Q: What does DFT (r2SCAN) give for Sr2YRh4Sb3 (P-4m2)?
A: The convex hull distance ΔE_hull is 18 meV per atom, the E_coh is 4.57 eV atom⁻¹, the D(EF) is 0.49 per eV per atom, the band value of the electronic specific heat coefficient is 11.5 mJ/(mol K²), the D_calc is 7.69 g/cm^3 and the formation energy per atom including spin-orbit coupling is -0.853 eV atom⁻¹.

Task: estimate the DFT (r2SCAN) result for Ra3AlO5 (radium aluminum oxide) (I4/mcm).
Answer: convex hull distance ΔE_hull 48 meV per atom, E_coh 5.18 eV atom⁻¹, D(EF) 0.48 per eV per atom, band value of the electronic specific heat coefficient 10.17 mJ/(mol K²), D_calc 7.92 g/cm^3 and formation energy per atom including spin-orbit coupling -2.721 eV atom⁻¹